When a random alloy of ZnGe0.25Si0.75P2 (space group I-42d) is calculated with hybrid DFT (HSE06), the theoretical band gap is 1.99 eV. When CuCr2(P2O7)2 (space group P21/c) is calculated with r2SCAN+U, the theoretical band gap is 1.59 eV. We ran hybrid DFT (HSE06) on orthorhombic SrMgH4 (space group #36) and found that its theoretical band gap is 3.71 eV. When monoclinic K3Er2YS6 (space group #12) is calculated with hybrid DFT (HSE06) (remark: 4f levels left out), the theoretical band gap is 3.27 eV. We ran hybrid DFT (HSE06) on K4SSe (space group C2/m) (on the lattice of Tl4SSe) and found that its theoretical band gap is 1.91 eV. We ran hybrid DFT (HSE06) on tetragonal LiTlBr4 (space group #82) and found that its theoretical band gap is 2.83 eV. When NaLiCo2Cl6 (space group C2/c) is calculated with r2SCAN+U+rVV10, the theoretical band gap is 3.36 eV. We ran MS1 on orthorhombic Ba2CuAs2 (space group #36) and found that its theoretical band gap is 0.00 eV. We ran hybrid DFT (HSE06) on monoclinic Ti2SiMoC4 (space group #12) and found that its theoretical band gap is 0.00 eV. When tetragonal Cu2FeSiSe4 (space group #121) is calculated with hybrid DFT (HSE06), the theoretical band gap is 2.06 eV. We ran HSE06 with spin-orbit coupling on rhombohedral Ra5Pb2Te4 (space group #166) and found that its theoretical band gap is 0.48 eV. We ran DFT (r2SCAN) on hexagonal Ni2HfAl (space group #194) and found that its theoretical band gap is 0.00 eV. Measurements on Ni2HfAl (Heusler, Fm-3m) find a band gap of 0 eV (a metal, no gap). When cubic Cs2KTiF6 (space group #225) ((111)-plane biaxial strain: -2.25%) is calculated with DFT (r2SCAN), the theoretical band gap is 0.00 eV. We ran WC on tetragonal HfZr2Pt4Bi4 (space group #121) and found that its theoretical band gap is 0.20 eV. We ran hybrid DFT (HSE06) on Sr6Br5Cl7 (space group Amm2) and found that its theoretical band gap is 6.13 eV. When triclinic FeNi3Pt (space group #2) is calculated with hybrid DFT (HSE06), the theoretical band gap is 0.00 eV.